Computed values

GGA-PBEsol gives Sc4SiTe3 (P2/c, no. 13) a near-Fermi-level density of states (DOS, window half-width ≈ 0.4 eV) of 0.440 states/eV per atom.